First-principles data

| Compound | Space group | Theory | V/N [Å3/atom] |
|---|---|---|---|
| C7H5ClN2O3 | P21/c | r2SCAN+rVV10 | 10.5 |
| tetragonal AlPt2CeSi | P4/nmm | r2SCAN | 18.4 |
| CaMg2CdTe2Se2 | I4/mmm | LDA | 24.1 |
| trigonal IrMgKCl6 | P312 | PBEsol | 26.3 |
| LaInS2 | R-3m | SCAN+rVV10 | 28.5 |
| orthorhombic K2GeSiS4 | Pmn21 | HSE06 | 29.6 |
| Ru5Au | P4/mmm | vdW-DF-cx | 14.2 |
| orthorhombic Y3GaN4 | Imm2 | SevenNet-l3i5 (machine-learned potential) | 16.1 |